First-principles data

Compound  Space group  Theory  Result
boron thiophosphate  No. 23  r2SCAN+rVV10  cell volume 259.7 Å³; number of formula units Z 2
COSc₂  No. 166  r2SCAN  cell volume (hexagonal axes) 143.6 Å³; number of formula units Z 3; volume per atom 11.97 Å³
Cl₂CuRb  No. 166  r2SCAN+rVV10  cell volume (hexagonal axes) 465.5 Å³; number of atoms in the cell 12
Ba₂BiPbS₆  No. 12  SevenNet-l3i5 (machine-learned potential)  cell volume (Z = 2) 559.9 Å³